Formula & Space group & Theory & Remark & O vacancy migration barrier along the lowest-energy path (HSE06) [eV] \\
\hline
hexagonal NbCrBa$_{2}$O$_{6}$ & #194 & a search for hops corrected in HSE06 (with a learned potential, which alone relaxed some or all structures) & here with no correction for the supercell's size & 0.82 \\